Y3Pt3In2Sn (Amm2) was studied in r²SCAN, where its calculated E_gap with SO coupling equals 0.00 eV.

Within SG4, Cu6Hf2ZrAs6 (P-31m, #162) is found to have an electronic density of states near the Fermi level (within about 0.4 eV) of 0.208 states/eV per atom.